DFT results

When a neutral vacant Ga site (VGa) in Hf6IrGa2 (I4/mcm) is calculated with r2SCAN, the change of the net moment by a vacancy is 0.00 μB.
We ran PBEsol on LaYO3 (lanthanum yttrium oxide) (P-6m2) (+1.6% (0001) biaxial strain) and found that its electron effective mass is 0.52 m_e.
When HfZr3BN3 (Pm-3m) is calculated with r2SCAN, the states at Fermi level with spin-orbit coupling is 0.29 per eV per atom and the cohesive energy with spin-orbit coupling is 7.06 eV/atom.
We ran r2SCAN on ordered CaMg1.5Cd0.5 (P63/mmc) and found that its electrons per atom (filled shells, Cd 4d) is 10 and its band centre from the Fermi level (filled shells, Cd 4d) is -8.89 eV.
We ran PBEsol on alpha-zinc pyrovanadate and found that its formation energy is -2.08 eV/atom.
We ran r2SCAN on TiFeRuSi (F-43m) (remark: signs depend on the cell's orientation) and found that its second-harmonic coefficient (d14) is 57.3 pm/V.
When SrIn2 (P4/nmm) is calculated with PBEsol, the density of states within about 0.2 eV of the Fermi level is 0.320 states/eV per atom and the resistivity times mean free path, ρλ (in the basal plane) is 21.28 10⁻¹⁶ Ω m².
When CrCmO3 (Pnma) is calculated with r2SCAN+U, the field gradient Vzz (Cr) is 0.38 ×10²¹ V/m², the field gradient's asymmetry (Cr) is 0.89, the quadrupole coupling size (Cr) is 1.39 MHz and the highest NQR line (Cr) is 0.779 MHz.